Computed values

Within r2SCAN+rVV10, a film of cubic ScPt(111) on cubic RuS₂(100) is found to have a shortest interfacial contact distance of 2.34 Å and a potential step due to the interface dipole of -1.89 eV. Within r2SCAN+rVV10, a film of tetragonal Hf₃Te₂(001) on trigonal AgScSe₂(101̄2) is found to have a shortest interfacial contact distance of 3.20 Å and a potential step due to the interface dipole of -0.79 eV. a film of cubic CdS(110) on cubic Cu₂O(110) was studied in r2SCAN+rVV10, where its shortest interfacial contact distance equals 2.14 Å. Within r2SCAN+rVV10, Fm-3m NaF(100) on Ia-3 In2O3(100) is found to have a shortest interfacial contact distance of 2.11 Å. Fd-3m PrPt2(100) on I-42m Ag2ZnSnS4(001) was studied in r2SCAN+rVV10, where its shortest interfacial contact distance equals 2.75 Å and its potential step due to the interface dipole equals -1.64 eV. a film of hexagonal Nb₂GaC(0001) on trigonal SrMg₂As₂(101̄1) was studied in r2SCAN+rVV10, where its shortest interfacial contact distance equals 2.58 Å and its potential step due to the interface dipole equals 2.32 eV. Within r2SCAN+rVV10, a film of cubic Mo(110) on tetragonal BiOCl(001) is found to have a shortest interfacial contact distance of 2.52 Å. a film of cubic Ca(110) on cubic ZnS(110) was studied in r2SCAN+rVV10, where its shortest interfacial contact distance equals 2.70 Å and its potential step due to the interface dipole equals -1.53 eV.